DFT results

Calculations on GaScN2 (space group R-3m, No. 166) with PBE yield a cell volume (hexagonal axes) of 128.6 Å³ and a number of formula units Z of 3.

Calculations on PtI3 (space group C2/c, No. 15) with PET-OMat-S+D3(BJ) (machine-learned potential) yield a unit cell volume of 1037 Å³ and a number of formula units Z of 8.

Calculations on TaFe2 (space group Fd-3m) with EAM (force field) yield a cell volume (24 atoms) of 312.7 Å³.

With r²SCAN, we obtain for TiPtLa2S6 (space group Fm-3m, No. 225) a unit-cell volume (Z = 4) of 849.5 Å³ and a volume per atom of 21.24 Å³.

With r2SCAN+rVV10, we obtain for Cs2GeOSeS (space group C2/m, No. 12) a cell volume (24 atoms) of 757.9 Å³.

Calculations on VTa2C3 (space group Immm, No. 71) with PBE yield a unit cell volume of 126.8 Å³ and a number of atoms in the cell of 12.

Calculations on MnP2O7 (space group P21/c, No. 14) with r2SCAN+U yield a volume of the unit cell (40 atoms) of 462.0 Å³.

With PBEsol, we obtain for PbSnGe3Si (space group Cc, No. 9) (remark: doubtful: it relaxed to a cell whose proportions differ from the given one's by over 8%) a unit cell volume (24 atoms) of 643.3 Å³.

With r²SCAN, we obtain for PtRh2Te2 (space group Cmcm) a unit cell volume of 372.2 Å³ and a number of atoms in the cell of 20.

Calculations on V3TiLi3O8 (space group R-3m, No. 166) with r2SCAN+U yield a volume of the unit cell (hexagonal axes) of 437.4 Å³, a number of atoms in the cell of 45 and a volume per atom of 9.720 Å³.

With MACE-MPA-0 (machine-learned potential), we obtain for Au5Cu (space group P4/mmm) a unit-cell volume of 102.6 Å³ and a number of atoms in the cell of 6.

Calculations on VS (space group P-6m2) with LDA yield a cell volume (2 atoms) of 25.01 Å³.